## BaMg9Zn2 (I41/amd)
r2SCAN meta-GGA results
energy above hull (E$_{hull}$): 0.0 meV per atom
cohesive energy: 1.81 eV per atom
density of states at the Fermi energy: 0.35 per eV per atom
bare Sommerfeld coefficient: 9.7 mJ/(mol K²)
density ρ: 2.85 g/cm3

## Fe$_{11}$MoY (Imm2)
r2SCAN meta-GGA results
energy above hull (E$_{hull}$): 55 meV per atom
cohesive energy: 4.65 eV per atom
density of states at the Fermi energy: 0.65 per eV per atom
bare Sommerfeld coefficient: 19.8 mJ/(mol K²)
density ρ: 7.63 g/cm3

## PdYbAs (P$\bar{6}$2m)
r2SCAN meta-GGA results
energy above hull (E$_{hull}$): 0.0 meV per atom
cohesive energy: 4.15 eV per atom
density of states at the Fermi energy: 1.82 per eV per atom
bare Sommerfeld coefficient: 12.90 mJ/(mol K²)
density ρ: 10.31 g/cm3
formation energy E$_f$ calculated with spin–orbit coupling (SOC): -1.177 eV per atom

## Al$_2$Fe$_9$Nb (P4/mmm)
r2SCAN meta-GGA results
energy above hull (E$_{hull}$): 93 meV per atom
cohesive energy: 4.70 eV per atom
density of states at the Fermi energy: 0.40 per eV per atom
bare Sommerfeld coefficient: 11.3 mJ/(mol K²)
density ρ: 7.27 g/cm3

## Ga$_7$CdBa$_2$ (P$\bar{4}$m2)
r2SCAN meta-GGA results
energy above hull (E$_{hull}$): 8 meV per atom
cohesive energy: 2.98 eV per atom
density of states at the Fermi energy: 0.31 per eV per atom
bare Sommerfeld coefficient: 7.2 mJ/(mol K²)
density ρ: 6.32 g/cm3

## Ta4FeAs (P4/mcc)
r2SCAN meta-GGA results
energy above hull (E$_{hull}$): 79 meV per atom
cohesive energy: 6.78 eV per atom
density of states at the Fermi energy: 0.62 per eV per atom
bare Sommerfeld coefficient: 8.82 mJ/(mol K²)
density ρ: 14.55 g/cm3
formation energy E$_f$ calculated with spin–orbit coupling (SOC): -0.229 eV per atom

## LaIrGeO (P4/nmm)
r2SCAN meta-GGA results
energy above hull (E$_{hull}$): 0.0 meV per atom
cohesive energy: 6.44 eV per atom
density of states at the Fermi energy: 0.18 per eV per atom
bare Sommerfeld coefficient: 1.68 mJ/(mol K²)
density ρ: 9.43 g/cm3
formation energy E$_f$ calculated with spin–orbit coupling (SOC): -1.989 eV per atom

## AgMgSc$_2$ (P4/mmm)
r2SCAN meta-GGA results
energy above hull (E$_{hull}$): 11 meV per atom
cohesive energy: 3.30 eV per atom
density of states at the Fermi energy: 0.83 per eV per atom
bare Sommerfeld coefficient: 7.84 mJ/(mol K²)
density ρ: 4.30 g/cm3

## ZnIr$_2$Ni (Cm)
r2SCAN meta-GGA results
energy above hull (E$_{hull}$): 44 meV per atom
cohesive energy: 5.18 eV per atom
density of states at the Fermi energy: 0.62 per eV per atom
bare Sommerfeld coefficient: 5.88 mJ/(mol K²)
density ρ: 16.03 g/cm3
formation energy E$_f$ calculated with spin–orbit coupling (SOC): -0.092 eV per atom

## Ga$_2$Pd$_2$MgSc (P$\bar{3}$m1)
r2SCAN meta-GGA results
energy above hull (E$_{hull}$): 48 meV per atom
cohesive energy: 3.99 eV per atom
density of states at the Fermi energy: 0.44 per eV per atom
bare Sommerfeld coefficient: 6.30 mJ/(mol K²)
density ρ: 6.97 g/cm3

## BiLa$_6$P$_2$S$_3$ (C2/m)
r²SCAN+rVV10 results
energy above hull (E$_{hull}$): 55 meV per atom
cohesive energy: 5.73 eV per atom
density of states at the Fermi energy: 0.37 per eV per atom
bare Sommerfeld coefficient: 10.4 mJ/(mol K²)
density ρ: 5.96 g/cm3
formation energy E$_f$ calculated with spin–orbit coupling (SOC): -2.044 eV per atom

## GaZn$_5$Sr$_6$ (Cmmm)
r2SCAN meta-GGA results
energy above hull (E$_{hull}$): 46 meV per atom
cohesive energy: 1.95 eV per atom
density of states at the Fermi energy: 0.66 per eV per atom
bare Sommerfeld coefficient: 18.6 mJ/(mol K²)
density ρ: 4.35 g/cm3

## Pt$_2$RhCo (P4mm)
r2SCAN meta-GGA results
energy above hull (E$_{hull}$): 52 meV per atom
cohesive energy: 5.44 eV per atom
density of states at the Fermi energy: 0.84 per eV per atom
bare Sommerfeld coefficient: 7.92 mJ/(mol K²)
density ρ: 16.37 g/cm3
formation energy E$_f$ calculated with spin–orbit coupling (SOC): -0.056 eV per atom

## FeScGe (P4/nmm)
r2SCAN meta-GGA results
energy above hull (E$_{hull}$): 4 meV per atom
cohesive energy: 4.78 eV per atom
density of states at the Fermi energy: 0.53 per eV per atom
bare Sommerfeld coefficient: 3.78 mJ/(mol K²)
density ρ: 5.78 g/cm3

## CdNi (Fd$\bar{3}$m)
r2SCAN meta-GGA results
energy above hull (E$_{hull}$): 15 meV per atom
cohesive energy: 2.87 eV per atom
density of states at the Fermi energy: 0.60 per eV per atom
bare Sommerfeld coefficient: 2.80 mJ/(mol K²)
density ρ: 9.33 g/cm3

## CuAgS$_6$ (C2/m)
r²SCAN+rVV10 results
energy above hull (E$_{hull}$): 98 meV per atom
cohesive energy: 3.24 eV per atom
density of states at the Fermi energy: 0.36 per eV per atom
bare Sommerfeld coefficient: 6.72 mJ/(mol K²)
density ρ: 3.61 g/cm3

## AlGdEuO$_4$ (I4mm)
r2SCAN meta-GGA results
energy above hull (E$_{hull}$): 6 meV per atom
cohesive energy: 6.44 eV per atom
density of states at the Fermi energy: 0.08 per eV per atom
bare Sommerfeld coefficient: 1.26 mJ/(mol K²)
density ρ: 7.97 g/cm3

## IrRhMgSi (F$\bar{4}$3m)
r2SCAN meta-GGA results
energy above hull (E$_{hull}$): 38 meV per atom
cohesive energy: 5.43 eV per atom
density of states at the Fermi energy: 0.33 per eV per atom
bare Sommerfeld coefficient: 3.08 mJ/(mol K²)
density ρ: 10.87 g/cm3
formation energy E$_f$ calculated with spin–orbit coupling (SOC): -0.683 eV per atom

## Pd$_8$Fe$_2$Hf (C2/m)
r2SCAN meta-GGA results
energy above hull (E$_{hull}$): 49 meV per atom
cohesive energy: 4.79 eV per atom
density of states at the Fermi energy: 0.55 per eV per atom
bare Sommerfeld coefficient: 14.2 mJ/(mol K²)
density ρ: 11.53 g/cm3
formation energy E$_f$ calculated with spin–orbit coupling (SOC): -0.376 eV per atom

## Bi$_2$In$_2$PtSe$_2$ (C2/m)
r²SCAN+rVV10 results
energy above hull (E$_{hull}$): 60 meV per atom
cohesive energy: 3.56 eV per atom
density of states at the Fermi energy: 0.34 per eV per atom
bare Sommerfeld coefficient: 5.53 mJ/(mol K²)
density ρ: 8.96 g/cm3
formation energy E$_f$ calculated with spin–orbit coupling (SOC): -0.428 eV per atom

## LaMgNiAl (Amm2)
r2SCAN meta-GGA results
energy above hull (E$_{hull}$): 34 meV per atom
cohesive energy: 3.87 eV per atom
density of states at the Fermi energy: 0.43 per eV per atom
bare Sommerfeld coefficient: 4.08 mJ/(mol K²)
density ρ: 5.05 g/cm3

## Al$_2$Au$_4$Sc$_3$ (C2/m)
r2SCAN meta-GGA results
energy above hull (E$_{hull}$): 44 meV per atom
cohesive energy: 4.46 eV per atom
density of states at the Fermi energy: 0.46 per eV per atom
bare Sommerfeld coefficient: 9.72 mJ/(mol K²)
density ρ: 9.72 g/cm3
formation energy E$_f$ calculated with spin–orbit coupling (SOC): -0.835 eV per atom

## Sc4MgPdZn2 (R-3m)
r2SCAN meta-GGA results
energy above hull (E$_{hull}$): 21 meV per atom
cohesive energy: 3.54 eV per atom
density of states at the Fermi energy: 0.64 per eV per atom
bare Sommerfeld coefficient: 12.16 mJ/(mol K²)
density ρ: 4.75 g/cm3

## Bi$_2$Sn$_2$Y$_5$ (Cmce)
r²SCAN+rVV10 results
energy above hull (E$_{hull}$): 7 meV per atom
cohesive energy: 4.75 eV per atom
density of states at the Fermi energy: 0.60 per eV per atom
bare Sommerfeld coefficient: 12.69 mJ/(mol K²)
density ρ: 7.01 g/cm3
formation energy E$_f$ calculated with spin–orbit coupling (SOC): -0.991 eV per atom